According to PBE, W2CSi (No. 166) has a unit cell volume (hexagonal axes, 12 atoms) of 155.3 Å³. At the SevenNet-l3i5 (machine-learned potential) level, Sn4Ag3Au (No. 10) shows a volume of the conventional unit cell (8 atoms) of 191.5 Å³ and a volume per atom of 23.93 Å³.